DFT results

Crystal  Space group  Case  Theory  Remark  CBM effective mass [m0]  measured
Ga4GeSiS4  P3m1  -  r2SCAN+D4  -  0.24  -
In5Cr3O12  I213  -  DFT (r2SCAN)  -  0.34  -
ordered Cd0.5Mg0.5S0.5Se0.5  P3m1  -  DFT (PBEsol)  -  0.16  -
1T-hafnium(IV) selenide  P-3m1  -  DFT (PBE)  doubtful: the gap is so narrow that the bands may be inverted  0.39  -
SiAsH  P3m1  -  DFT (r2SCAN)  -  0.28  -
wurtzite zinc(II) selenide  P63mc  -  DFT (PBEsol)  -  0.10  ZnSe (F-43m): electron mass = 0.16 m_e (298 K, density-of-states)
B2 caesium bromide  -  P = 8 GPa  DFT (PBEsol)  -  0.43  -
Sr2OBr2  Ibam  -  r2SCAN+rVV10  -  0.37  -
zincite (zinc(II) oxide)  -  (0001) plane strained biaxially by +2%  DFT (r2SCAN)  -  0.19  unstrained ZnO (hexagonal, P63mc): electron mass = 0.27 m_e (300 K)
GaBP2  P-4m2  -  DFT-LDA  doubtful: the gap is so narrow that the bands may be inverted  0.32  -
LaYO3 (lanthanum yttriate)  P3m1  P = 6 GPa  DFT (PBEsol)  -  0.98  -
MgRh2O4  Fd-3m  cell parameters taken from MgAl2O4  DFT (PBEsol)  -  0.56  -